Simulation summary

We ran r2SCAN+rVV10 shifted to the HSE06 gap on monoclinic Mn2Zr3Se8 (space group C2/m, #12) and found that its computed absorption onset energy minus bandgap is 0.18 eV, its lowest photon energy with direct absorption coefficient α_dir ≥ 10 μm⁻¹ is 1.84 eV, its absorption coefficient at 589 nm from direct transitions is 19 per μm and its theoretical maximum power conversion efficiency of a 0.5 μm thick solar cell from direct absorption is 27.6 %.

We ran r2SCAN+rVV10 on BiIn2Se4 (space group Imma) and found that its worst-axis ρ_0λ is 43.9 ×10⁻¹⁶ Ω m².

When La2NiPtO6 (space group C2/m) is calculated with r2SCAN+U, the V/N is 12 A^3/atom.

When carbon replacing nitrogen in orthorhombic Sr2BN2F (space group Pnma, #62) (on the 4c site with fractional coordinates (0.15, 0.25, 0.93)) is calculated with r2SCAN with HSE06 band edges, the number of unpaired electrons per defect of charge +1 is 2, the number of unpaired electrons per defect of charge 0 is 1 and the number of unpaired electrons per defect of charge -1 is 0.00.

When monoclinic Zr4Fe2Pd2Bi3Sb (space group C2, #5) is calculated with PET-OMat-S (machine-learned potential), the formation enthalpy is -0.5 eV/atom.

When Ag2ZnGeS4 (tetragonal) is measured, the density is 4.6799 g/cm³ (calculated from X-ray cell). When kesterite Ag2ZnGeS4 (space group I-4) is calculated with r2SCAN+rVV10, the D_calc is 4.73 g/cm³, the ΔE vs. competing phases is -10 meV per atom and the E_coh is 3.52 eV/atom.

When Mg4PdGa (space group C2/c) is calculated with r2SCAN meta-GGA, the mean atoms-in-molecules (AIM) charge on Mg is 1.40 e, the mean atoms-in-molecules (AIM) charge on Pd is -2.77 e and the mean atoms-in-molecules (AIM) charge on Ga is -2.82 e.

When Sn3S5 (space group P21/m) is calculated with r2SCAN+rVV10, the V/N is 24 A^3/atom.